Simulation summary

Q: What does DFT-HSE06 give for Ba$_{2}$Sr(AsO$_{4}$)$_{2}$ (R$\bar{3}$m, rhombohedral)?
A: The calculated smallest valence-to-conduction band separation at the same k-point is 6.46 eV.

Q: What does DFT-HSE06 give for K2HfTeO6 (Fm-3m)?
A: The calculated smallest valence-to-conduction band separation at the same k-point is 4.40 eV, the calculated SOC-corrected band gap is 4.37 eV and the calculated direct gap E$_{g}$,dir with spin-orbit coupling included is 4.41 eV.

Task: estimate the DFT-HSE06 result for rock-salt silver fluoride (Fm$\bar{3}$m, cubic).
Answer: calculated smallest valence-to-conduction band separation at the same k-point 3.05 eV, calculated SOC-corrected band gap 1.31 eV and calculated direct gap E$_{g}$,dir with spin-orbit coupling included 2.91 eV
Measurements on it find a smallest direct gap of 4.63 eV (single crystal, direct transition at zone centre) and a band gap of 2.8 eV (rocksalt, indirect).

Q: What does r2SCAN+U give for YVSbO$_{6}$ (Cc, monoclinic)?
A: The calculated smallest valence-to-conduction band separation at the same k-point is 1.37 eV and the calculated SOC-corrected band gap is 1.24 eV.